Computed values

r2SCAN with HSE06 band edges gives an O_P center in CoP2 (space group No. 14) (4e site (0.34, 0.63, 0.13)) an unpaired-spin count for q = +1 of 0.00 and an unpaired-spin count for q = 0 of 1.
MACE-MPA-0 (machine-learned potential) gives NaPbCoH6 (space group No. 216) a modulus of rigidity (Hill average) of 10.67 GPa, an E_Hill of 29.46 GPa, an elastic stiffness constant C11 of 61.56 GPa, an elastic stiffness constant C12 of 31.18 GPa, an elastic stiffness constant C44 of 8.39 GPa and a Poisson's ratio from the Hill-averaged bulk and shear moduli of 0.381.